r2SCAN+rVV10 run on RbK2In3Br6 (space group C2/m) finished: average net Bader charge per Rb atom = 0.83 e, average net Bader charge per K atom = 0.84 e, average net Bader charge per In atom = 0.72 e, average net Bader charge per Br atom = -0.78 e
r2SCAN run on Al6MgO10 (space group Cm, No. 8) finished: average net Bader charge per Mg atom = 1.74 e, average net Bader charge per Al atom = 2.58 e, average net Bader charge per O atom = -1.72 e
r2SCAN run on V8NbTi3 (space group R3m, No. 160) finished: average net Bader charge per Ti atom = 1.10 e, average net Bader charge per Nb atom = 0.16 e, average net Bader charge per V atom = -0.43 e
r2SCAN run on SnLa6Sb (space group P4/mmm, No. 123) finished: average net Bader charge per La atom = 0.61 e, average net Bader charge per Sn atom = -1.87 e, average net Bader charge per Sb atom = -1.79 e
r2SCAN run on SnNb6Ti2 (space group C2/m, No. 12) finished: average net Bader charge per Ti atom = 0.93 e, average net Bader charge per Nb atom = -0.14 e, average net Bader charge per Sn atom = -1.05 e
r2SCAN run on Sr5Ge2 (space group C2/c, No. 15) finished: average net Bader charge per Sr atom = 1.18 e, average net Bader charge per Ge atom = -2.57 e
r2SCAN run on ZnAgPt6 (space group P4/mmm, No. 123) finished: average net Bader charge per Pt atom = -0.20 e, average net Bader charge per Ag atom = 0.35 e, average net Bader charge per Zn atom = 0.84 e
r2SCAN+rVV10 run on AlNSBr3 (space group P21/c) finished: average net Bader charge per Al atom = 2.40 e, average net Bader charge per N atom = -1.56 e, average net Bader charge per S atom = 1.40 e, average net Bader charge per Br atom = -0.74 e
r2SCAN+rVV10 run on Fr2BiCuBr6 (space group Fm-3m) finished: average net Bader charge per Fr atom = 0.86 e, average net Bader charge per Bi atom = 1.43 e, average net Bader charge per Cu atom = 0.66 e, average net Bader charge per Br atom = -0.64 e
r2SCAN run on BaMn2P2 (space group I4/mmm) finished: average net Bader charge per Ba atom = 1.38 e, average net Bader charge per Mn atom = 0.82 e, average net Bader charge per P atom = -1.51 e
r2SCAN run on Sn4P3O12 (space group P63, No. 173) finished: average net Bader charge per Sn atom = 1.63 e, average net Bader charge per P atom = 3.87 e, average net Bader charge per O atom = -1.51 e
r2SCAN+rVV10 run on In2KRbBr4 (space group P2/m, No. 10) finished: average net Bader charge per Rb atom = 0.83 e, average net Bader charge per K atom = 0.84 e, average net Bader charge per In atom = 0.72 e, average net Bader charge per Br atom = -0.78 e